ordered KIn0.5Ga0.5F3 (R-3) | r²SCAN | calculated least direct gap: 4.07 eV
KZn4(BO3)3 (P2/c) | GGA-PBEsol | energy of formation: -2.0 eV/atom
Cu2Mn3O8 (C2/m) | r2SCAN+U | elastic constant (C46): 1.4 GPa
ordered Rb0.25K0.75O2 (I4/mmm) | r²SCAN | electron density of states mass: 5.6 m_e | effective density of conduction states at 300 K: 3.3e+20 per cm³ | distance to the next conduction band of its spin: 0.15 eV | hole mass: 4.2 m_e | hole density of states mass: 4.6 m_e | effective density of valence states at 300 K: 2.5e+20 per cm³
Ca2LaTaO6 (P21) | r²SCAN | energy of formation: -3.5 eV/atom
FeZn2 (I41/amd), (001) surface, 10.9 Å film | HSE | density of states within about 0.2 eV of the Fermi level: 0.256 states/eV per atom | spin polarisation near the Fermi level: 8.21 % | largest spin moment on one atom: 2.987 μB
MgSi23 (Pm-3n) | r²SCAN | volume: 22 Å³/atom
rock-salt erbium arsenide, conduction-band electrons | HSE | Seebeck coefficient at 300 K (doping 1e+18 per cm³): -6 μV/K | Seebeck coefficient at 300 K (doping 1e+19 per cm³): -6 μV/K | Seebeck coefficient at 300 K (doping 1e+20 per cm³): -7 μV/K | Seebeck coefficient at 300 K (doping 1e+21 per cm³): -13 μV/K